Simulation summary

With DFT-PBEsol, we obtain for Hf₃Co₂In₃ [P6̄2m, no. 189] a unit cell volume of 143.7 Å³ and a number of formula units Z of 1.
Calculations on HfTaN₂ [P4/nmm, no. 129] with DFT-r2SCAN yield a unit-cell volume of 88.92 Å³, a number of atoms in the cell of 8 and a volume per atom of 11.12 Å³.
With HSE06+D3, we obtain for AlGaS₂ [Cm, no. 8] a unit cell volume of 531.4 Å³, a number of atoms in the cell of 24 and a volume per atom of 22.14 Å³.
With DFT-r2SCAN, we obtain for fluorite-type Al₂Cu a volume of the conventional unit cell of 188.4 Å³, a number of atoms in the cell of 12 and a volume per atom of 15.70 Å³.